half-Heusler CoHfSb | vdW-DF-cx | bulk modulus K: 155 GPa
Ag₅La (No. 216) | r²SCAN | bulk modulus K: 86 GPa
Sb₂SiZn (No. 122) | r²SCAN | bulk modulus K: 57 GPa
ScHf2Al9 (P4/mmm) | r²SCAN | bulk modulus K: 107 GPa